First-principles data

With r2SCAN+rVV10, we obtain for Hf2Mo2SSe5Te2 in Pm a N(E) within ~0.4 eV of EF of 0.531 states/eV per atom and a mixing energy relative to Mo4SSe5Te2 and Hf4SSe5Te2 in the Pm structure of 85.77 meV/atom.

With r2SCAN+rVV10, we obtain for orthorhombic PdS2(001) on top of orthorhombic Bi2TeO6(010) a separation work of 0.45 J m-2, a shortest interfacial contact distance of 2.78 Å and an interface dipole potential of -0.88 eV.

Calculations on MgB2GeO6 in R-3 with DFT-PBEsol (remark: without LO-TO splitting) yield a highest phonon wavenumber at q = 0 (without LO–TO splitting) of 1236 cm^-1.

Calculations on the barium strontium antimonide Ba2Sr3Sb4 in P2_1/c with r2SCAN+rVV10 yield a modulus of rigidity of 21.5 GPa, an elastic modulus (E) of 53.4 GPa, a Poisson's ratio of 0.24, a ρ_calc of 5.11 g/cm³, an incompressibility K of 34.2 GPa and an elastic anisotropy index Aᵁ of 0.18.

Calculations on NH4BAsO4F in Cc with r2SCAN and r2SCAN+rVV10 yield a highest linear electro-optical (Pockels) coefficient of 2.38 pm/V, a maximum n³r of 9.26 pm/V and a largest electro-optic n³r normalised to the permittivity along the field of 1.79 pm/V.

Calculations on the titanium niobium germanide Ti3Nb3Ge4 in Amm2 (ε_biax = -1% in the (001) plane) with SevenNet-l3i5 (machine-learned potential) yield a strain energy per atom of 2.383 meV/atom and a mean biaxial stress (tension positive) of -2.322 GPa.

With G0W0 from r2SCAN, we obtain for the indium zirconium selenide In2ZrSe3 in P2_1/m a calculated G₀W₀ quasiparticle band gap of 0.58 eV.

With hybrid DFT (HSE06), we obtain for Ta8Ni3Pt in Ibam a N(E) within ~0.4 eV of EF of 0.636 states/eV per atom.

Calculations on the potassium protactinium sulfide KPaS2 in R-3m with r2SCAN+rVV10 yield a number of electrons in occupied 3p states per K atom of 6.0, a band center ε_3p − EF of occupied K states of -15.29 eV, a number of electrons in occupied 6d states per Pa atom of 2.5, a number of electrons in occupied 5f states per Pa atom of 1.8, a band center ε_5f − EF of occupied Pa states of -1.13 eV and a number of electrons in occupied 3p states per S atom of 4.6.

With DFT (r2SCAN), we obtain for the (001) surface of TmAlO3 in Pnma a specific surface energy of 1.93 J m-2.

Calculations on Tl2AgGeBr5 in Cmc2_1 with r2SCAN+rVV10 yield a number of electrons in occupied 6s states per Tl atom of 2.0, an occupied Tl 6s band center relative to the valence band maximum of -3.85 eV, a number of electrons in occupied 6p states per Tl atom of 0.8, a number of electrons in occupied 4d states per Ag atom of 9.9, an occupied Ag 4d band center relative to the valence band maximum of -2.23 eV and a number of electrons in occupied 4s states per Ge atom of 1.9.

Calculations on CdZn2S2Te in P3m1 with GW (G0W0 from HSE06) yield a calculated Eg^dir of 1.583 eV.